## Ti$_{2}$Co$_{2}$Au [P4/mbm, no. 127]
r2SCAN results
unit cell volume (10 atoms): 137.4 Å³

## Sr [Fm$\bar{3}$m, no. 225]
PBEsol results
unit cell volume: 207.5 Å³
number of atoms in the cell: 4

## TlIn(PO$_{4}$)(OH) [Pna2$_{1}$, no. 33]
HSE06 results
cell volume (Z = 8): 1040 Å³
volume per atom: 14.45 Å³

## RbCuTe$_{3}$ [P$\bar{1}$, no. 2]
r2SCAN results
unit cell volume (Z = 2): 338.1 Å³
volume per atom: 33.81 Å³